## GdRuSi (#129)
MACE-MPA-0 (machine-learned potential) results
unit cell volume (Z = 2): 118.7 Å³

## La4Sc4Ge4CN (Cmmm)
DFT (r2SCAN) results
volume of the unit cell (28 atoms): 633.8 Å³
volume per atom: 22.64 Å³